First-principles data

Formula & Symmetry & Method & Result \\
\hline
MgScNO & P4/mmm & OFR2 & volume of the conventional unit cell (4 atoms) 41.94 Å³; volume per atom 10.49 Å³ \\
Sc$_{7}$Pd$_{3}$H$_{8}$ & P4/mmm & DFT-r2SCAN & volume of the unit cell (Z = 1) 214.6 Å³; volume per atom 11.92 Å³ \\
SnZnSe$_{2}$ & R-3m & MACE-MPA-0 (machine-learned potential) & volume of the unit cell (hexagonal axes, Z = 3) 280.2 Å³ \\
ordered Ga$_{0.75}$Al$_{0.25}$As & Pmm2 & CHGNet 0.3.0 (machine-learned potential) & volume of the conventional unit cell 190.0 Å³; number of atoms in the cell 8 \\
ordered Mg$_{0.5}$Zn$_{0.5}$Se & P3m1 & PET-OMat-S (machine-learned potential) & conventional cell volume (4 atoms) 101.2 Å³ \\
CuSbTe & Pmn21 & AM05 & cell volume 139.5 Å³; number of atoms in the cell 6; volume per atom 23.25 Å³ \\
ScMg3Pd4BiTe3 & P-43m & r²SCAN+rVV10 & unit cell volume 258.6 Å³; number of atoms in the cell 12; volume per atom 21.55 Å³ \\
Sr$_{2}$Mg$_{17}$ & R-3m & DFT-PBEsol & unit cell volume (hexagonal axes) 1446 Å³; number of formula units Z 3 \\
NbVMo$_{2}$ & Fm-3m & DFT-r2SCAN & unit-cell volume 248.0 Å³; number of formula units Z 4 \\
hcp Co & P63/mmc & DFT-PBE & volume of the conventional unit cell (2 atoms) 21.64 Å³ \\
BaCuSF (barium copper sulfur fluoride) & P4/nmm & LDA+U & unit cell volume 143.4 Å³; number of atoms in the cell 8; volume per atom 17.93 Å³ \\
W$_{4}$AuGeC$_{2}$ & P-6m2 & DFT-r2SCAN & unit cell volume 109.1 Å³; number of atoms in the cell 8; volume per atom 13.64 Å³ \\
Cs2KRhF6 & Fm-3m & DFT-r2SCAN & unit cell volume 744.1 Å³; number of formula units Z 4 \\
ZrNbCN & P4/mmm & WC & conventional cell volume (4 atoms) 46.23 Å³; volume per atom 11.56 Å³ \\
CaCu$_{2}$Al & R-3m & HSE12s & unit cell volume (hexagonal axes) 239.0 Å³; number of atoms in the cell 12 \\
TiNbMn$_{2}$ & P4/mmm & PET-OMat-S (machine-learned potential) & unit cell volume 55.39 Å³; number of formula units Z 1 \\